Simulation summary

| crystal | symmetry | functional | volume [Å3/atom] |
|---|---|---|---|
| MgHfPt2Al2 | P-3m1 | r2SCAN | 16.5 |